Simulation summary

monoclinic AuAlSn (C2/m, No. 12) was studied in r2SCAN, where its maximum ρλ over the transport axes equals 20.5 ×10⁻¹⁶ Ω m².
Within M06-HF, rhombohedral YSbO3 (R3m, No. 160) is found to have a calculated direct gap E_g,dir of 10.84 eV.
Within r2SCAN+U, trigonal SrMgNiF6 (P-31c, No. 163) is found to have an energy above the ground-state hull of 18 meV per atom and a density of 3.82 g/cm3.
Pb9(ClO4)2F16 (R-3) was studied in DD-r2SCANH with spin-orbit coupling, where its DD-r²SCANH E_g(min. direct) − E_g(fundamental) equals 0.07 eV.
Within r2SCAN, TlMnAs3S6 (P31c) is found to have an avg. on-site spring constant k of Tl of 23 N/m, an avg. on-site spring constant k of Mn of 62 N/m, an avg. on-site spring constant k of As of 176 N/m and an avg. on-site spring constant k of S of 115 N/m.
UAl3 (Pm-3m) was studied in optB88-vdW, where its heat of formation equals -0.19 eV/atom. In the lab, UAl3 (Pm-3m) shows a formation enthalpy of -25.2 kcal/mol.
monoclinic Na2U2PuSe6 (C2/m, No. 12) was studied in r2SCAN+rVV10, where its U–Se nearest-neighbor distance equals 2.87 Å, its Pu–Se nearest-neighbor distance equals 2.92 Å and its Na–Se nearest-neighbor distance equals 3.02 Å.
Within r2SCAN, hexagonal Mn6ZnGe6 (P6/mmm, No. 191) is found to have a density of states at the Fermi level of 0.31 per eV per atom.